| Formula | Space group | Method | Remark | Net magnetic moment [μB per formula unit] |
|---|---|---|---|---|
| VIrCaO<sub>6</sub> | C2/c | r²SCAN | - | 0.00 |
| Zn<sub>4</sub>NbCr | F-43m | TASK | another spin order may be lower | 1.00 |
| RhIrPt | P3m1 | r²SCAN | - | 0.47 |
| V<sub>4</sub>Nb<sub>3</sub>TaO<sub>20</sub> | Pm | PBE+U | - | 0.00 |
| BiRhS | Pca21 | r²SCAN+D4 | - | 0.00 |
| InNb<sub>2</sub>B | P6<sub>3</sub>/mmc | r²SCAN | - | 0.00 |
| Bi4Au3O12 | Im-3 | r²SCAN | - | 0.00 |
| SnReNi<sub>2</sub> | Fm-3m | WC | another spin order may be lower | 1.22 |
| Sc7O8 | Fm-3m | r²SCAN | - | 0.00 |
| ScTeI<sub>7</sub> | C2/m | r²SCAN+rVV10 | - | 0.00 |
| Rb2AgTaO4 | P4/mmm | r²SCAN | - | 0.00 |
| FeCoF<sub>5</sub> | P2<sub>1</sub>/c | r²SCAN | - | 0.00 |